Simulation summary

| compound | space group | method | result |
|---|---|---|---|
| hexagonal Al<sub>3</sub>CoTi<sub>2</sub> | P6<sub>3</sub>/mmc, no. 194 | r2SCAN | Ti 3d PDOS at E<sub>F</sub> (states/eV/Ti atom) 0.67; Co 3d PDOS at E<sub>F</sub> (states/eV/Co atom) 0.64; Al 3p PDOS at E<sub>F</sub> (states/eV/Al atom) 0.14 |
| Ca2RhPt3Sn4 | P-4m2 | r2SCAN | Ca 3d PDOS at E<sub>F</sub> (states/eV/Ca atom) 0.32; Rh 4d PDOS at E<sub>F</sub> (states/eV/Rh atom) 0.94; Pt 5d PDOS at E<sub>F</sub> (states/eV/Pt atom) 0.27; Sn 5s PDOS at E<sub>F</sub> (states/eV/Sn atom) 0.033; Sn 5p PDOS at E<sub>F</sub> (states/eV/Sn atom) 0.40 |
| rhombohedral TiN | R3m, no. 160 | r2SCAN | Ti 3d PDOS at E<sub>F</sub> (states/eV/Ti atom) 0.31; N 2p PDOS at E<sub>F</sub> (states/eV/N atom) 0.030 |
| ZnGeAs2 | R3m | r2SCAN | Zn 3d PDOS at E<sub>F</sub> (states/eV/Zn atom) 0.013; Ge 4s PDOS at E<sub>F</sub> (states/eV/Ge atom) 0.050; Ge 4p PDOS at E<sub>F</sub> (states/eV/Ge atom) 0.052; As 4s PDOS at E<sub>F</sub> (states/eV/As atom) 0.013; As 4p PDOS at E<sub>F</sub> (states/eV/As atom) 0.16 |
| monoclinic Zn<sub>11</sub>PdMg<sub>17</sub> | Cm, no. 8 | r2SCAN | Pd 4d PDOS at E<sub>F</sub> (states/eV/Pd atom) 0.11; Zn 3d PDOS at E<sub>F</sub> (states/eV/Zn atom) 0.005 |
| monoclinic AgNiCa<sub>3</sub> | P2<sub>1</sub>/m, no. 11 | r2SCAN | Ca 3d PDOS at E<sub>F</sub> (states/eV/Ca atom) 0.43; Ni 3d PDOS at E<sub>F</sub> (states/eV/Ni atom) 0.54; Ag 4d PDOS at E<sub>F</sub> (states/eV/Ag atom) 0.023 |
| monoclinic Zn<sub>3</sub>Rh<sub>4</sub>Mg<sub>2</sub> | C2/m, no. 12 | r2SCAN | Rh 4d PDOS at E<sub>F</sub> (states/eV/Rh atom) 0.72; Zn 3d PDOS at E<sub>F</sub> (states/eV/Zn atom) 0.012 |
| tetragonal Ga<sub>4</sub>Pt<sub>3</sub>NiY<sub>2</sub> | P-4m2, no. 115 | r2SCAN | Y 4d PDOS at E<sub>F</sub> (states/eV/Y atom) 0.77; Ni 3d PDOS at E<sub>F</sub> (states/eV/Ni atom) 0.45; Pt 5d PDOS at E<sub>F</sub> (states/eV/Pt atom) 0.27; Ga 4s PDOS at E<sub>F</sub> (states/eV/Ga atom) 0.038; Ga 4p PDOS at E<sub>F</sub> (states/eV/Ga atom) 0.50 |
| monoclinic InPtSr<sub>4</sub> | C2/c, no. 15 | r2SCAN | Sr 4d PDOS at E<sub>F</sub> (states/eV/Sr atom) 0.62; Pt 5d PDOS at E<sub>F</sub> (states/eV/Pt atom) 0.090; In 5s PDOS at E<sub>F</sub> (states/eV/In atom) 0.030; In 5p PDOS at E<sub>F</sub> (states/eV/In atom) 0.67 |
| rhombohedral ZnFe<sub>4</sub>V<sub>3</sub> | R-3m, no. 166 | r2SCAN | V 3d PDOS at E<sub>F</sub> (states/eV/V atom) 0.56; Fe 3d PDOS at E<sub>F</sub> (states/eV/Fe atom) 0.95; Zn 3d PDOS at E<sub>F</sub> (states/eV/Zn atom) 0.022 |
| orthorhombic ZnFe<sub>2</sub>La<sub>6</sub> | Immm, no. 71 | r2SCAN | La 5d PDOS at E<sub>F</sub> (states/eV/La atom) 0.72; La 4f PDOS at E<sub>F</sub> (states/eV/La atom) 0.092; Fe 3d PDOS at E<sub>F</sub> (states/eV/Fe atom) 0.60; Zn 3d PDOS at E<sub>F</sub> (states/eV/Zn atom) 0.010 |
| Zr2NiPt | P21/m | r2SCAN | Zr 4d PDOS at E<sub>F</sub> (states/eV/Zr atom) 0.54; Ni 3d PDOS at E<sub>F</sub> (states/eV/Ni atom) 0.22; Pt 5d PDOS at E<sub>F</sub> (states/eV/Pt atom) 0.093 |
| tetragonal Al<sub>7</sub>AgLa<sub>2</sub> | P-4m2, no. 115 | r2SCAN | La 5d PDOS at E<sub>F</sub> (states/eV/La atom) 0.39; La 4f PDOS at E<sub>F</sub> (states/eV/La atom) 0.11; Ag 4d PDOS at E<sub>F</sub> (states/eV/Ag atom) 0.040; Al 3p PDOS at E<sub>F</sub> (states/eV/Al atom) 0.16 |
| tetragonal NiCoSi<sub>4</sub> | P4/mmm, no. 123 | r2SCAN | Co 3d PDOS at E<sub>F</sub> (states/eV/Co atom) 0.22; Ni 3d PDOS at E<sub>F</sub> (states/eV/Ni atom) 0.11; Si 3p PDOS at E<sub>F</sub> (states/eV/Si atom) 0.12 |
| ThIn3 | Pm-3m | r2SCAN | Th 6d PDOS at E<sub>F</sub> (states/eV/Th atom) 0.52; Th 5f PDOS at E<sub>F</sub> (states/eV/Th atom) 0.49; In 5s PDOS at E<sub>F</sub> (states/eV/In atom) 0.097; In 5p PDOS at E<sub>F</sub> (states/eV/In atom) 0.30 |
| Mg5PdIn2Ga2 | P4/mbm | r2SCAN | Pd 4d PDOS at E<sub>F</sub> (states/eV/Pd atom) 0.11; In 5s PDOS at E<sub>F</sub> (states/eV/In atom) 0.10; In 5p PDOS at E<sub>F</sub> (states/eV/In atom) 0.44; Ga 4s PDOS at E<sub>F</sub> (states/eV/Ga atom) 0.094; Ga 4p PDOS at E<sub>F</sub> (states/eV/Ga atom) 0.48 |
| hexagonal Al<sub>2</sub>AuRhTi<sub>2</sub> | P-6m2, no. 187 | r2SCAN | Ti 3d PDOS at E<sub>F</sub> (states/eV/Ti atom) 0.84; Rh 4d PDOS at E<sub>F</sub> (states/eV/Rh atom) 0.32; Au 5d PDOS at E<sub>F</sub> (states/eV/Au atom) 0.10; Al 3p PDOS at E<sub>F</sub> (states/eV/Al atom) 0.25 |
| tetragonal AlGa<sub>2</sub>RuBa | P4/mmm, no. 123 | r2SCAN | Ba 5d PDOS at E<sub>F</sub> (states/eV/Ba atom) 1.03; Ru 4d PDOS at E<sub>F</sub> (states/eV/Ru atom) 0.72; Ga 4s PDOS at E<sub>F</sub> (states/eV/Ga atom) 0.004; Ga 4p PDOS at E<sub>F</sub> (states/eV/Ga atom) 0.23; Al 3p PDOS at E<sub>F</sub> (states/eV/Al atom) 0.23 |
| monoclinic Y<sub>3</sub>CS<sub>2</sub> | C2/m, no. 12 | r2SCAN | Y 4d PDOS at E<sub>F</sub> (states/eV/Y atom) 0.43; C 2p PDOS at E<sub>F</sub> (states/eV/C atom) 0.082; S 3p PDOS at E<sub>F</sub> (states/eV/S atom) 0.051 |
| BaCaAu4Bi2 | R-3m | r2SCAN+rVV10 | Ba 5d PDOS at E<sub>F</sub> (states/eV/Ba atom) 0.49; Ca 3d PDOS at E<sub>F</sub> (states/eV/Ca atom) 0.23; Au 5d PDOS at E<sub>F</sub> (states/eV/Au atom) 0.081; Bi 6s PDOS at E<sub>F</sub> (states/eV/Bi atom) 0.032; Bi 6p PDOS at E<sub>F</sub> (states/eV/Bi atom) 0.63 |
| Hf3Cu2Zn7 | R-3m | r2SCAN | Hf 5d PDOS at E<sub>F</sub> (states/eV/Hf atom) 1.19; Cu 3d PDOS at E<sub>F</sub> (states/eV/Cu atom) 0.093; Zn 3d PDOS at E<sub>F</sub> (states/eV/Zn atom) 0.016 |
| Sr3SnBi3 | Pnma | r2SCAN+rVV10 | Sr 4d PDOS at E<sub>F</sub> (states/eV/Sr atom) 0.056; Sn 5s PDOS at E<sub>F</sub> (states/eV/Sn atom) 0.15; Sn 5p PDOS at E<sub>F</sub> (states/eV/Sn atom) 0.081; Bi 6s PDOS at E<sub>F</sub> (states/eV/Bi atom) 0.008; Bi 6p PDOS at E<sub>F</sub> (states/eV/Bi atom) 0.097 |
| Mg3Sn5 | Cmmm | r2SCAN | Sn 5s PDOS at E<sub>F</sub> (states/eV/Sn atom) 0.072; Sn 5p PDOS at E<sub>F</sub> (states/eV/Sn atom) 0.47 |
| Sr2Pd2Bi | C2/c | r2SCAN+rVV10 | Sr 4d PDOS at E<sub>F</sub> (states/eV/Sr atom) 0.32; Pd 4d PDOS at E<sub>F</sub> (states/eV/Pd atom) 0.26; Bi 6s PDOS at E<sub>F</sub> (states/eV/Bi atom) 0.019; Bi 6p PDOS at E<sub>F</sub> (states/eV/Bi atom) 0.63 |
| tetragonal Ir<sub>2</sub>FeMn | P4/mmm, no. 123 | r2SCAN | Mn 3d PDOS at E<sub>F</sub> (states/eV/Mn atom) 0.25; Fe 3d PDOS at E<sub>F</sub> (states/eV/Fe atom) 0.42; Ir 5d PDOS at E<sub>F</sub> (states/eV/Ir atom) 0.44 |
| monoclinic Sc<sub>2</sub>Y | C2/m, no. 12 | r2SCAN | Y 4d PDOS at E<sub>F</sub> (states/eV/Y atom) 0.55; Sc 3d PDOS at E<sub>F</sub> (states/eV/Sc atom) 0.71 |
| orthorhombic Al<sub>6</sub>Au<sub>2</sub>Pt | Immm, no. 71 | r2SCAN | Pt 5d PDOS at E<sub>F</sub> (states/eV/Pt atom) 0.15; Au 5d PDOS at E<sub>F</sub> (states/eV/Au atom) 0.059; Al 3p PDOS at E<sub>F</sub> (states/eV/Al atom) 0.35 |
| tetragonal Ga<sub>5</sub>TiSc<sub>4</sub> | P4/mmm, no. 123 | r2SCAN | Sc 3d PDOS at E<sub>F</sub> (states/eV/Sc atom) 0.48; Ti 3d PDOS at E<sub>F</sub> (states/eV/Ti atom) 0.61; Ga 4s PDOS at E<sub>F</sub> (states/eV/Ga atom) 0.036; Ga 4p PDOS at E<sub>F</sub> (states/eV/Ga atom) 0.11 |
| cubic GaLa | Pm-3m, no. 221 | r2SCAN | La 5d PDOS at E<sub>F</sub> (states/eV/La atom) 0.49; La 4f PDOS at E<sub>F</sub> (states/eV/La atom) 0.059; Ga 4s PDOS at E<sub>F</sub> (states/eV/Ga atom) 0.031; Ga 4p PDOS at E<sub>F</sub> (states/eV/Ga atom) 0.22 |
| LaCePd6 | P4/mmm | r2SCAN | La 5d PDOS at E<sub>F</sub> (states/eV/La atom) 0.27; La 4f PDOS at E<sub>F</sub> (states/eV/La atom) 0.029; Ce 5d PDOS at E<sub>F</sub> (states/eV/Ce atom) 0.25; Ce 4f PDOS at E<sub>F</sub> (states/eV/Ce atom) 2.67; Pd 4d PDOS at E<sub>F</sub> (states/eV/Pd atom) 0.040 |
| tetragonal Rh<sub>4</sub>ZrCa<sub>3</sub> | P4/mmm, no. 123 | r2SCAN | Ca 3d PDOS at E<sub>F</sub> (states/eV/Ca atom) 0.16; Zr 4d PDOS at E<sub>F</sub> (states/eV/Zr atom) 0.34; Rh 4d PDOS at E<sub>F</sub> (states/eV/Rh atom) 0.35 |
| HfTi3N2 | Amm2 | r2SCAN | Hf 5d PDOS at E<sub>F</sub> (states/eV/Hf atom) 0.42; Ti 3d PDOS at E<sub>F</sub> (states/eV/Ti atom) 0.67; N 2p PDOS at E<sub>F</sub> (states/eV/N atom) 0.063 |